| Compound | Space group | Case | Functional | Remark | Result |
|---|---|---|---|---|---|
| CaO6V2 | C2/m | S_O defect (site 1 of 3), sublattice concentration 1/36 | HSE06 | - | calculated largest gap near EF 3.369 eV; calculated energy gap between occupied and unoccupied states 3.369 eV |
| BiMg2O6Y | R3 | - | r²SCAN | signs depend on the cell's orientation | EO coefficient r13 -4.64 pm/V; EO coefficient r22 -2.61 pm/V; EO coefficient r33 2.35 pm/V; EO coefficient r51 -1.16 pm/V; EO coefficient r11 -0.78 pm/V; EO coefficient r41 0.52 pm/V |
| CsHgLiS2 | Cmme | - | r2SCAN+rVV10 | - | RMS atomic displacement (Hg, a axis, 298 K) 0.125 Å; √⟨u_b²⟩ of Hg at 298 K 0.143 Å; root-mean-square displacement of mercury along the c axis at 298 K 0.141 Å; RMS atomic displacement (S, a axis, 298 K) 0.144 Å; √⟨u_b²⟩ of S at 298 K 0.139 Å; root-mean-square displacement of sulfur along the c axis at 298 K 0.139 Å |
| C15H13MnNO5 | P-1 | - | r2SCAN+rVV10 | - | Curie-Weiss temperature θCW -19 K |
| CrPt2Sn | Fm-3m | - | PBEsol | not the ground state | maximum local spin moment 3.306 μB |
| CuNi4Se8 | F-43m | - | HSE06 | - | max abs(m) in Ni atomic spheres 0.80 μB; max abs(m) in Se atomic spheres 0.20 μB; max abs(m) in Cu atomic spheres 0.12 μB |
| MgIn2SnO6 | R3 | - | r2SCAN with spin–orbit coupling | - | r2SCAN band gap with spin-orbit coupling 2.50 eV |
| VSO4 | Cmcm | - | r²SCAN | - | formation energy from the elements -1.80 eV/atom |
| Li2BaHfO4 | I-42m | - | PBEsol | without LO-TO splitting | top zone-centre optical mode 681 1/cm |
| Cu2PdSn | R3m | pressure: 2.5 GPa | r²SCAN | - | density of electronic states g(E) within roughly 0.2 eV on either side of the Fermi level 0.301 states/eV per atom |
| HfMnMo | Imma | - | r²SCAN | - | stiffness coefficient c11 327 GPa; stiffness coefficient c12 101 GPa; stiffness coefficient c13 124 GPa; stiffness coefficient c22 279 GPa; stiffness coefficient c23 93.4 GPa; stiffness coefficient c33 246 GPa |
| Cd2O7Sb2 | Fd-3m | for T = 600 K | r²SCAN | - | κ_lat 3.1 W/m·K; isotopically pure lattice thermal conductivity 3.1 W/m·K; polycrystalline lattice thermal conductivity (100 nm grain size) 2.5 W/m·K; thermal diffusivity due to phonons 1.0 mm²/s; CV 3.09 MJ/(m³ K); heat-capacity-weighted mean anharmonic linewidth relative to frequency (%) 4.1 |
| Br6KNa2Pu | R3 | - | r2SCAN+rVV10 | - | energy above the ground-state hull 43 meV/atom; atomisation energy per atom 3.45 eV/atom; density 4.08 g/cm3; SOC-corrected formation energy -1.856 eV/atom |
| ScAlN2 | Pm | Ga substituting for Al (site 3 of 4), 1 in 8 | r2SCAN+D3(BJ) | - | calculated largest gap near EF 3.591 eV; calculated energy gap between occupied and unoccupied states 3.591 eV |
| ordered Rb0.5Na0.5F | P4/nmm | - | r²SCAN | - | volume 17.9 A^3/atom |
| H2O3PRbSe | Cm | - | r²SCAN | - | average net Bader charge per Rb atom 0.86 e; average net Bader charge per H atom 0.67 e; average net Bader charge per P atom 2.95 e; average net Bader charge per O atom -1.50 e; average net Bader charge per Se atom -0.66 e |
| La4MgTe7 | Cm | - | r2SCAN+rVV10 | - | Pugh's ductility index (B/G) 2.23; longitudinal sound velocity 3.50 km/s; speed of sound (transverse waves) 1.86 km/s; mean sound velocity vm 2.07 km/s; TD 190 K; amorphous limit of the lattice thermal conductivity 0.38 W/m·K |
| ordered Hf0.75Zr0.25O2 | P1 | Zr_i defect | HSE06 | further charges may be stable | (4+/3+) level relative to the valence band maximum 3.58 eV; (4+/3+) level's depth below the conduction band minimum 2.20 eV; (3+/2+) level relative to the valence band maximum 3.67 eV; (3+/2+) level's depth below the conduction band minimum 2.11 eV; (2+/+) level relative to the valence band maximum 3.82 eV; (2+/+) level's depth below the conduction band minimum 1.96 eV |
| Cu5ScSn2 | P4/mmm | - | r²SCAN | - | bandwidth of hyperbolic dispersion 0.00 eV; mean ε2 over 800–2500 nm (interband only, no Drude term) 36 |
| CaFeO3 | P21/c | - | r2SCAN+U | - | modulus of rigidity 88.4 GPa; elastic modulus (E) 226 GPa; Poisson ratio 0.28; density 4.46 g/cm3; bulk modulus (K) 172 GPa; universal elastic anisotropy index 0.05 |
| cubic antiperovskite OSnSr3 | - | holes | HSE06 with spin–orbit coupling | - | largest ratio of power factor to scattering time at 300 K 2.2 ×10¹⁰ W/(m K² s); largest ratio of power factor to scattering time at 600 K 8.8 ×10¹⁰ W/(m K² s); largest ratio of power factor to scattering time at 900 K 19 ×10¹⁰ W/(m K² s) |
| AlCMo2 MAX phase | P63/mmc | - | r²SCAN | - | formation energy from the elements -0.17 eV/atom |
| monoclinic Al2 Cu3 Ga1 Se6 | C2 | terbium on the copper site, lattice site 2a (0 0 0), growth environment most favourable for its incorporation | r2SCAN with HSE06 band edges | further charges may be stable | ΔEf(q = +2) with the Fermi energy at the VBM 0.86 eV; ΔEf(q = +1) with the Fermi energy at the VBM 2.38 eV; ΔEf(q = 0) with the Fermi energy at the VBM 3.72 eV; ΔEf(q = -1) with the Fermi energy at the VBM 6.05 eV; ΔEf(q = -2) with the Fermi energy at the VBM 8.18 eV |
| CrPt8V2 | C2/m | - | r²SCAN | - | resistivity–mean free path product along the worst axis 29.9 ×10⁻¹⁶ Ω m² |